Calculated properties

hexagonal ordered LiBaSb0.5As0.5 (No. 187), Fe_Li defect, site 1d at 1/3 2/3 0.5 by r²SCAN+rVV10 with HSE06 band edges => zero-phonon line energy E_ZPL for capture of an electron by the defect with charge +1 0.70 eV, E_rel (e⁻ capture at q = +1) 0.28 eV, average phonon energy ⟨ħω⟩ for electron trapping at a defect of charge +1 17 meV, lower bound on the HR factor for electron capture at charge +1 16.7, classical barrier for nonradiative electron capture in the +1 charge state 0.16 eV, free-to-bound emission peak (radiative electron capture, initial q = +1) 0.43 eV
cerussite (lead carbonate), F_O defect, site 8d at 0.09 0.04 0.82 by r²SCAN with HSE06 band edges => ZPL position for hole capture by a center of charge -1 2.73 eV, reorganization energy for hole capture by the q = -1 defect 1.29 eV, average phonon energy for hole capture in charge state -1 84 meV, classical barrier ΔEb for non-radiative hole capture in the -1 charge state 0.41 eV, Eem (radiative h⁺ capture, initial charge -1) 1.45 eV, emission bandwidth at room temperature for hole capture by a center of charge -1 0.80 eV
Ga4AsP3 (P-43m), Ga vacancy by r²SCAN with HSE06 band edges (remark: further charges may be stable) => ZPL position for hole capture by a center of charge -3 1.07 eV, reorganization energy for hole capture by the q = -3 defect 0.17 eV, average phonon energy for hole capture in charge state -3 23 meV, Huang–Rhys factor (lower bound) for hole capture in the -3 charge state 7.3, classical barrier ΔEb for non-radiative hole capture in the -3 charge state 1.20 eV, Eem (radiative h⁺ capture, initial charge -3) 0.90 eV
CaMg3SiN4 (I41/a), P on Si's site by r²SCAN with HSE06 band edges => ZPL position for hole capture by a center of charge 0 3.50 eV, reorganization energy for hole capture by the q = 0 defect 1.05 eV, average phonon energy for hole capture in charge state 0 60 meV, Huang–Rhys factor (lower bound) for hole capture in the 0 charge state 17.5, classical barrier ΔEb for non-radiative hole capture in the 0 charge state 1.43 eV, Eem (radiative h⁺ capture, initial charge 0) 2.45 eV
orthorhombic rubidium titanyl phosphate (No. 33), H_i defect by r²SCAN with HSE06 band edges => ZPL position for hole capture by a center of charge 0 3.99 eV, reorganization energy for hole capture by the q = 0 defect 0.57 eV, average phonon energy for hole capture in charge state 0 95 meV, Huang–Rhys factor (lower bound) for hole capture in the 0 charge state 6.0, classical barrier ΔEb for non-radiative hole capture in the 0 charge state 5.10 eV, Eem (radiative h⁺ capture, initial charge 0) 3.42 eV
maricite-type AgMgVO4, Va_O defect, site 4c at 0.38 0.25 0.71 by r²SCAN with HSE06 band edges (remark: further charges may be stable) => ZPL position for hole capture by a center of charge 0 2.00 eV, reorganization energy for hole capture by the q = 0 defect 0.87 eV, average phonon energy for hole capture in charge state 0 37 meV, classical barrier ΔEb for non-radiative hole capture in the 0 charge state 0.36 eV, Eem (radiative h⁺ capture, initial charge 0) 1.13 eV, emission bandwidth at room temperature for hole capture by a center of charge 0 0.54 eV
tetragonal ordered CuIn0.5Ga0.5S2 (No. 82), Sn_In defect by r²SCAN with HSE06 band edges => ZPL position for hole capture by a center of charge 0 1.25 eV, reorganization energy for hole capture by the q = 0 defect 0.42 eV, average phonon energy for hole capture in charge state 0 29 meV, Huang–Rhys factor (lower bound) for hole capture in the 0 charge state 14.5, classical barrier ΔEb for non-radiative hole capture in the 0 charge state 0.40 eV, Eem (radiative h⁺ capture, initial charge 0) 0.82 eV
monoclinic Na2PdP2O7 (No. 15), V_Pd defect by r²SCAN with HSE06 band edges (remark: further charges may be stable) => zero-phonon line energy E_ZPL for capture of an electron by the defect with charge -1 1.47 eV, E_rel (e⁻ capture at q = -1) 0.96 eV, average phonon energy ⟨ħω⟩ for electron trapping at a defect of charge -1 90 meV, lower bound on the HR factor for electron capture at charge -1 10.7, classical barrier for nonradiative electron capture in the -1 charge state 0.07 eV
monoclinic magnesium metaphosphate (No. 15), Cl_O defect, site 8f at 0.03 0.38 0.4 by r²SCAN with HSE06 band edges => ZPL position for hole capture by a center of charge -1 4.92 eV, reorganization energy for hole capture by the q = -1 defect 2.05 eV, average phonon energy for hole capture in charge state -1 63 meV, classical barrier ΔEb for non-radiative hole capture in the -1 charge state 1.01 eV, Eem (radiative h⁺ capture, initial charge -1) 2.88 eV, emission bandwidth at room temperature for hole capture by a center of charge -1 0.92 eV
RbDyS2 (R-3m), Mg on Dy's site by r²SCAN+rVV10 with HSE06 band edges => zero-phonon line energy E_ZPL for capture of an electron by the defect with charge 0 2.57 eV, E_rel (e⁻ capture at q = 0) 0.82 eV, average phonon energy ⟨ħω⟩ for electron trapping at a defect of charge 0 25 meV, lower bound on the HR factor for electron capture at charge 0 32.2, classical barrier for nonradiative electron capture in the 0 charge state 0.94 eV, free-to-bound emission peak (radiative electron capture, initial q = 0) 1.76 eV
Rb6InP3S14 (C2/c), As on S's site, site 8f at 0.13 0.39 0.24 by r²SCAN+rVV10 with HSE06 band edges => ZPL position for hole capture by a center of charge -1 1.80 eV, reorganization energy for hole capture by the q = -1 defect 0.49 eV, average phonon energy for hole capture in charge state -1 38 meV, Huang–Rhys factor (lower bound) for hole capture in the -1 charge state 13.0, classical barrier ΔEb for non-radiative hole capture in the -1 charge state 0.88 eV, Eem (radiative h⁺ capture, initial charge -1) 1.31 eV
trigonal RbMgAsI6 (No. 149), H_i defect by r²SCAN+rVV10 with HSE06 band edges => zero-phonon line energy E_ZPL for capture of an electron by the defect with charge 0 1.76 eV, E_rel (e⁻ capture at q = 0) 1.01 eV, average phonon energy ⟨ħω⟩ for electron trapping at a defect of charge 0 18 meV, lower bound on the HR factor for electron capture at charge 0 54.5, classical barrier for nonradiative electron capture in the 0 charge state 0.14 eV, free-to-bound emission peak (radiative electron capture, initial q = 0) 0.75 eV
orthorhombic CsLiHgS2 (No. 67), Li_Hg defect by r²SCAN+rVV10 with HSE06 band edges => zero-phonon line energy E_ZPL for capture of an electron by the defect with charge 0 2.38 eV, E_rel (e⁻ capture at q = 0) 0.58 eV, average phonon energy ⟨ħω⟩ for electron trapping at a defect of charge 0 30 meV, lower bound on the HR factor for electron capture at charge 0 19.6, classical barrier for nonradiative electron capture in the 0 charge state 1.39 eV, free-to-bound emission peak (radiative electron capture, initial q = 0) 1.80 eV
monoclinic Mg3Te2Se (No. 9), Mg_i defect by r²SCAN+rVV10 with HSE06 band edges (remark: further charges may be stable) => ZPL position for hole capture by a center of charge +1 2.52 eV, Eem (radiative h⁺ capture, initial charge +1) 1.68 eV, emission bandwidth at room temperature for hole capture by a center of charge +1 0.50 eV
tetragonal ordered Mg0.25Cd0.75Te (No. 121), Cd_Te defect by r²SCAN+rVV10 with HSE06 band edges (remark: further charges may be stable) => ZPL position for hole capture by a center of charge 0 1.01 eV, reorganization energy for hole capture by the q = 0 defect 0.52 eV, average phonon energy for hole capture in charge state 0 11 meV, Huang–Rhys factor (lower bound) for hole capture in the 0 charge state 45.4, classical barrier ΔEb for non-radiative hole capture in the 0 charge state 0.12 eV, Eem (radiative h⁺ capture, initial charge 0) 0.49 eV
titanite-type CaAlSiO4F, V_Ca defect by r²SCAN with HSE06 band edges => zero-phonon line energy E_ZPL for capture of an electron by the defect with charge -1 4.63 eV, E_rel (e⁻ capture at q = -1) 1.45 eV, average phonon energy ⟨ħω⟩ for electron trapping at a defect of charge -1 77 meV, lower bound on the HR factor for electron capture at charge -1 18.8, classical barrier for nonradiative electron capture in the -1 charge state 1.76 eV, free-to-bound emission peak (radiative electron capture, initial q = -1) 3.19 eV
zircon-type yttrium arsenate (No. 141), Mg_Y defect by r²SCAN with HSE06 band edges (remark: further charges may be stable) => zero-phonon line energy E_ZPL for capture of an electron by the defect with charge 0 4.61 eV, E_rel (e⁻ capture at q = 0) 1.25 eV, average phonon energy ⟨ħω⟩ for electron trapping at a defect of charge 0 58 meV, lower bound on the HR factor for electron capture at charge 0 21.5, classical barrier for nonradiative electron capture in the 0 charge state 2.25 eV, free-to-bound emission peak (radiative electron capture, initial q = 0) 3.36 eV
RbIn5S8 (C2/m), In on Rb's site by r²SCAN with HSE06 band edges (remark: further charges may be stable) => zero-phonon line energy E_ZPL for capture of an electron by the defect with charge +1 1.30 eV, E_rel (e⁻ capture at q = +1) 1.17 eV
cubic Bi3Ga5O12 (No. 230), Ga_i defect by r²SCAN with HSE06 band edges (remark: further charges may be stable) => ZPL position for hole capture by a center of charge +1 2.61 eV, reorganization energy for hole capture by the q = +1 defect 1.08 eV, average phonon energy for hole capture in charge state +1 46 meV, classical barrier ΔEb for non-radiative hole capture in the +1 charge state 0.55 eV, Eem (radiative h⁺ capture, initial charge +1) 1.53 eV, emission bandwidth at room temperature for hole capture by a center of charge +1 0.62 eV
cubic diamond (carbon), P_C defect by HSE06 => ZPL position for hole capture by a center of charge 0 4.69 eV, reorganization energy for hole capture by the q = 0 defect 0.10 eV, average phonon energy for hole capture in charge state 0 107 meV, Huang–Rhys factor (lower bound) for hole capture in the 0 charge state 0.9, classical barrier ΔEb for non-radiative hole capture in the 0 charge state 54.06 eV, Eem (radiative h⁺ capture, initial charge 0) 4.59 eV
hexagonal zirconium disulfide (No. 186), P_S defect, site 2b at 1/3 2/3 0.38 by r²SCAN+rVV10 with HSE06 band edges => zero-phonon line energy E_ZPL for capture of an electron by the defect with charge 0 1.17 eV, E_rel (e⁻ capture at q = 0) 0.48 eV, average phonon energy ⟨ħω⟩ for electron trapping at a defect of charge 0 30 meV, lower bound on the HR factor for electron capture at charge 0 16.3, classical barrier for nonradiative electron capture in the 0 charge state 0.24 eV, free-to-bound emission peak (radiative electron capture, initial q = 0) 0.68 eV
Pb3GeO5 (P21), O vacancy, site 2a at 0.12 0.69 0.89 by r²SCAN with HSE06 band edges => ZPL position for hole capture by a center of charge +1 1.66 eV, reorganization energy for hole capture by the q = +1 defect 0.93 eV, average phonon energy for hole capture in charge state +1 27 meV, classical barrier ΔEb for non-radiative hole capture in the +1 charge state 0.14 eV, Eem (radiative h⁺ capture, initial charge +1) 0.73 eV, emission bandwidth at room temperature for hole capture by a center of charge +1 0.54 eV
orthorhombic BaMgTe2O7 (No. 40), S_O defect, site 8c at 0.01 0.14 0.69 by r²SCAN with HSE06 band edges (remark: further charges may be stable) => ZPL position for hole capture by a center of charge +1 2.05 eV
cubic strontium aluminum niobate (No. 225), Si_Al defect by r²SCAN with HSE06 band edges (remark: further charges may be stable) => ZPL position for hole capture by a center of charge 0 3.94 eV, reorganization energy for hole capture by the q = 0 defect 0.82 eV, average phonon energy for hole capture in charge state 0 85 meV, Huang–Rhys factor (lower bound) for hole capture in the 0 charge state 9.6, classical barrier ΔEb for non-radiative hole capture in the 0 charge state 2.97 eV, Eem (radiative h⁺ capture, initial charge 0) 3.12 eV